Simulation summary

r²SCAN+U predicts that VNbSiO5 (C2/c) has an energy of the lowest non-altermagnetic order relative to the lowest altermagnetic order of -9.8 meV per magnetic atom.